- In3Ga5As8 [R3m], R3m order with 25% unlike pairs: PBEsol V/N 24.8 A^3/atom
- OF2 [Aea2]: HSE06+D3 V/N 17.8 A^3/atom